Simulation summary

Y3IrGa3 (C2/m) / r²SCAN / electrons per atom (filled shells, Y 4d) 1.9 / band centre from the Fermi level (filled shells, Y 4d) -1.94 eV / electrons per atom (filled shells, Ir 5d) 8.0 / band centre from the Fermi level (filled shells, Ir 5d) -2.55 eV / electrons per atom (filled shells, Ga 4s) 1.1 / band centre from the Fermi level (filled shells, Ga 4s) -6.46 eV
monoclinic Sc3Tl2InS6 (C2/m) / PET-MAD-S 1.6 (machine-learned potential) (remark: without LO-TO splitting) / highest zone-center phonon 307 cm⁻¹
orthorhombic Mg2OSe(010) (Pmmn), Mg2OSe termination above Mg2OSe, from the bulk band edges / r²SCAN / surface electron affinity 1.42 eV
monoclinic GaAl3As2PSb (Pm), +0.5% biaxial strain in the (001) plane / r²SCAN / lowest optical phonon at the zone centre (negative if imaginary) 59.86 cm⁻¹